## MnCu₇Sb₄ [Amm2]
PBE results
unit cell volume (24 atoms): 403.2 Å³

## MoRuNi [C2/m]
r2SCAN results
unit cell volume (Z = 4): 159.6 Å³

## ordered Hg₀.₂Zn₀.₈S₀.₈Te₀.₂ [R3m]
r²SCAN+rVV10 results
unit cell volume (hexagonal axes): 665.8 Å³
number of atoms in the cell: 30

## CoNiCu₂ [P6̄m2]
EAM (force field) results
unit cell volume (Z = 1): 46.00 Å³

## Se [P3121]
revPBE+D3(BJ) results
unit cell volume: 72.06 Å³
number of atoms in the cell: 3

## K2AgSb [Cmcm]
LDA results
unit cell volume (16 atoms): 500.0 Å³
volume per atom: 31.25 Å³

## ZrTe₃ (zirconium tritelluride) [P2₁/m]
r²SCAN+rVV10 results
unit cell volume: 236.1 Å³
number of atoms in the cell: 8

## niobium trisulfide-I
r²SCAN+D3(BJ) results
unit cell volume (16 atoms): 304.2 Å³
volume per atom: 19.01 Å³